{"compound": "In2Te", "space_group": "P-3m1", "method": "PBEsol with spin–orbit coupling", "plasma energy (a) [eV]": 4.8, "plasma energy (c) [eV]": 5.6}